First-principles data

Pt2Ni3Cu2Al7 (space group Amm2, orthorhombic) by PET-OMat-S (machine-learned potential) → cell volume 369.6 Å³, number of formula units Z 2
SrLaAsS (space group R3m, rhombohedral) by r²SCAN+D3(BJ)-ATM → volume of the conventional unit cell (hexagonal axes) 344.2 Å³, number of atoms in the cell 12
ScGa2N3 (space group Amm2, orthorhombic) by HSE → unit cell volume 283.2 Å³, number of formula units Z 4, volume per atom 11.80 Å³
MgLa2O4 (space group I4/mmm, tetragonal) by r²SCAN → cell volume 189.2 Å³, number of atoms in the cell 14
LaCuP (space group I41md) by GGA-PBEsol → cell volume V 231.3 Å³, number of formula units Z 4
MoReS4 (space group C2/m, monoclinic) by rev-vdW-DF2 → volume of the unit cell (Z = 4) 442.7 Å³
CuAu-I ordered InGaAs2 (space group P-4m2) by GGA-PBE → conventional cell volume 107.4 Å³, number of formula units Z 1
Ti6Ga2C (space group P4/mmm, tetragonal) by r²SCAN → unit cell volume (Z = 1) 136.4 Å³, volume per atom 15.16 Å³
Zr2IrGa2 (space group P4/mnc, tetragonal) by r²SCAN → unit cell volume 351.0 Å³, number of formula units Z 4, volume per atom 17.55 Å³
RhAl3 (space group Cmcm, orthorhombic) by rMS-RPBEl → unit cell volume (Z = 4) 235.3 Å³
Ho2CoC (space group Immm, orthorhombic) by r²SCAN → volume of the unit cell (8 atoms) 159.5 Å³
CuAl2-type Zr2Ni by LAK → conventional cell volume (12 atoms) 232.9 Å³